First-principles data

compound & symmetry & functional & net magnetic moment [μB per atom] \\
\hline
BaMg8Cd23Se32 & P-42m & HSEsol & 0.00 \\
KCoNiF$_6$ & Imma, #74 & PBE+U & 0.22 \\
ZrNi$_2$Ir & Pmmn, #59 & r2SCAN & 0.15 \\
GdCu$_2$ & Fd$\bar{3}$m, #227 & PBEsol & 2.45 \\